At the r²SCAN+rVV10 level, La$_6$Sb$_2$TeS$_3$ (space group C2/m, no. 12) shows a band center ε_3p − E$_F$ of occupied S states of -4.57 eV.
At the r²SCAN+rVV10 level, Ni$_2$LaBaSb$_2$ (space group P$\bar{3}$m1, no. 164) shows a band center ε_3d − E$_F$ of occupied Ni states of -1.22 eV, a number of electrons in occupied 5s states per Sb atom of 1.6, a band center ε_5s − E$_F$ of occupied Sb states of -9.31 eV, a number of electrons in occupied 5p states per Sb atom of 4.1 and a band center ε_5p − E$_F$ of occupied Sb states of -2.63 eV.
At the r²SCAN+rVV10 level, BaInBi3 (space group Pmn21) shows a band center ε_6s − E$_F$ of occupied Bi states of -10.97 eV, a number of electrons in occupied 6p states per Bi atom of 3.5 and a band center ε_6p − E$_F$ of occupied Bi states of -2.61 eV.
According to DFT (r2SCAN), BiGaZn (space group F$\bar{4}$3m, no. 216) has a band center ε_6s − E$_F$ of occupied Bi states of -10.96 eV, a number of electrons in occupied 6p states per Bi atom of 3.5 and a band center ε_6p − E$_F$ of occupied Bi states of -3.02 eV.
According to r²SCAN+rVV10, AlPdTe$_4$ (space group C2/m, no. 12) has a band center ε_5p − E$_F$ of occupied Te states of -2.93 eV.
At the r²SCAN+rVV10 level, SnZnCu$_2$Te$_3$Se (space group Cm, no. 8) shows a band center ε_4p − E$_F$ of occupied Se states of -3.91 eV.
At the DFT (r2SCAN) level, UPtKS$_3$ (space group Cmcm, no. 63) shows a band center ε_5f − E$_F$ of occupied U states of -0.94 eV, a number of electrons in occupied 3p states per S atom of 4.5 and a band center ε_3p − E$_F$ of occupied S states of -3.60 eV.
According to r²SCAN+rVV10, Ag$_6$SbBr$_{12}$ (space group R$\bar{3}$, no. 148) has a band center ε_4p − E$_F$ of occupied Br states of -2.53 eV.
According to r²SCAN+rVV10, AlCu$_2$BaSe$_4$ (space group I222, no. 23) has a band center ε_4p − E$_F$ of occupied Se states of -2.29 eV.
At the r²SCAN+rVV10 level, La$_4$GeS$_3$ (space group I4/mmm, no. 139) shows a band center ε_4p − E$_F$ of occupied Ge states of -1.67 eV, a number of electrons in occupied 3p states per S atom of 4.5 and a band center ε_3p − E$_F$ of occupied S states of -4.40 eV.
According to r²SCAN+rVV10, RbSrSnSe₃ (rubidium strontium tin selenide) (space group Cmcm) has a band center ε_4p − E$_F$ of occupied Se states of -2.86 eV.
According to r²SCAN+rVV10, Bi$_3$La$_6$TeSe$_2$ (space group C2/m, no. 12) has a band center ε_6p − E$_F$ of occupied Bi states of -2.27 eV, a number of electrons in occupied 5s states per Te atom of 1.6, a band center ε_5s − E$_F$ of occupied Te states of -12.16 eV, a number of electrons in occupied 5p states per Te atom of 4.4, a band center ε_5p − E$_F$ of occupied Te states of -3.96 eV and a number of electrons in occupied 4p states per Se atom of 4.5.